{"formula": "Cs2CoF6 (K2PtCl6 type, Fm-3m, 36 atoms per cell)", "source": "lab-measured", "unit cell volume": "707.3 Å³, or 19.65 Å³ per atom"}
{"formula": "U2N3 (hexagonal, La2O3 type, P-3m1, Z = 1)", "source": "lab-measured", "unit cell volume": "69.15 Å³, or 13.83 Å³ per atom"}